We ran DFT (PBE) on Sc₂GaAlN₄ [Cm, monoclinic] and found that its unit cell volume is 166.9 Å³ and its number of formula units Z is 2.
We ran r2SCAN meta-GGA on LaAgSn₂ [P4/mmm, tetragonal] and found that its unit cell volume (4 atoms) is 103.7 Å³.
We ran r2SCAN meta-GGA on Ba₃Be₃AsP₂H₃ [R3, rhombohedral] and found that its unit cell volume (hexagonal axes, Z = 3) is 640.3 Å³.
We ran r²SCAN+rVV10 on AuGaTe₂ [P4₂/mbc, tetragonal] and found that its unit cell volume is 439.0 Å³, its number of atoms in the cell is 16 and its volume per atom is 27.44 Å³.
We ran MACE-MPA-0 (machine-learned potential) on BeAg₂SnTe₄ [Fmm2, orthorhombic] and found that its unit cell volume (32 atoms) is 992.2 Å³.
When WTeO₆ [P4mm, tetragonal] is calculated with SevenNet-l3i5 (machine-learned potential), the unit cell volume (Z = 1) is 113.8 Å³.
When SrOsFeO₆ [P-31m, trigonal] is calculated with DFT (PBEsol) (remark: not the ground state), the unit cell volume (18 atoms) is 237.0 Å³.
When Sc2PtSi3 [Fmmm] is calculated with r2SCAN meta-GGA, the unit cell volume (Z = 8) is 833.3 Å³.
When Ba₃LaO₄ [I4/mmm, tetragonal] is calculated with MACE-MPA-0 (machine-learned potential), the unit cell volume is 338.3 Å³, the number of formula units Z is 2 and the volume per atom is 21.15 Å³.
We ran r²SCAN+U on SrCa₇PbCu₇F₃₂ [P2, monoclinic] and found that its unit cell volume is 629.8 Å³ and its number of formula units Z is 1.
When K₂O [P4₂/mnm, tetragonal] is calculated with DFT (PBEsol), the unit cell volume (Z = 2) is 152.4 Å³.
We ran r²SCAN0 on perovskite TbScO₃ and found that its unit cell volume (Z = 4) is 243.4 Å³ and its volume per atom is 12.17 Å³.
When RbIn₂IBr₂ [I4/mmm, tetragonal] is calculated with DFT (PBEsol), the unit cell volume (Z = 2) is 467.5 Å³.
When NiAs-type SnCu [P63/mmc] is calculated with DFT (PBEsol), the unit cell volume is 73.35 Å³ and the number of formula units Z is 2.
When Cd₄La₃CePd₈ [R-3m, rhombohedral] is calculated with PET-OMat-S (machine-learned potential), the unit cell volume (hexagonal axes, 48 atoms) is 1065 Å³.
When C₁₂H₁₆NiO₂Se₈ [P-1, triclinic] is calculated with rVV10, the unit cell volume (39 atoms) is 520.1 Å³.
When MnFeSn [P63/mmc] is calculated with DFT (PBEsol), the unit cell volume is 85.08 Å³, the number of formula units Z is 2 and the volume per atom is 14.18 Å³.
When YSc₂InN₄ [P4/mmm, tetragonal] is calculated with r2SCAN meta-GGA, the unit cell volume is 101.3 Å³ and the number of atoms in the cell is 8.
We ran DFT-LDA on NbSi [Cmmm] and found that its unit cell volume is 60.64 Å³ and its number of formula units Z is 2.
We ran r2SCAN meta-GGA on Sc2HfPt3 [Immm] and found that its unit cell volume (12 atoms) is 223.2 Å³ and its volume per atom is 18.60 Å³.
We ran HSE06 hybrid DFT on Zr2TiHfN4 [P3m1] and found that its unit cell volume is 89.50 Å³ and its number of formula units Z is 1.
When InSiSe₃ [P-31m, trigonal] is calculated with r²SCAN+rVV10, the unit cell volume is 249.8 Å³, the number of atoms in the cell is 10 and the volume per atom is 24.98 Å³.
We ran DFT (PBEsol) on Cd₂P₂O₇ [C2/m, monoclinic] and found that its unit cell volume (Z = 2) is 278.1 Å³.
When Pt₂MgGa [P4/mmm, tetragonal] is calculated with DFT (PBEsol), the unit cell volume (4 atoms) is 60.04 Å³.
When Ga₃O₃(AsO₄) [R3m, rhombohedral] is calculated with HSE06 hybrid DFT, the unit cell volume (hexagonal axes, Z = 3) is 382.5 Å³.
We ran r2SCAN meta-GGA on Zr₅Zn₂C₃ [R-3m, rhombohedral] and found that its unit cell volume (hexagonal axes, Z = 3) is 490.0 Å³.
We ran HSE06 hybrid DFT on GaHfNbO6 [P42nm] and found that its unit cell volume (18 atoms) is 204.8 Å³.
We ran r2SCAN meta-GGA on Ti9Se2 [Pbam] and found that its unit cell volume (Z = 2) is 366.5 Å³ and its volume per atom is 16.66 Å³.
We ran MACE-MPA-0+D3(BJ) (machine-learned potential) on beta-quartz GeO₂ and found that its unit cell volume (9 atoms) is 148.7 Å³.
When LiAgF2 [P63/mmc] is calculated with DFT (PBEsol), the unit cell volume (8 atoms) is 85.99 Å³.
When CoCuAl₅ [R3m, rhombohedral] is calculated with r2SCAN meta-GGA, the unit cell volume (hexagonal axes) is 296.9 Å³ and the number of atoms in the cell is 21.
We ran optB86b-vdW on Al₂CS [P-3m1, trigonal] and found that its unit cell volume (Z = 2) is 124.2 Å³.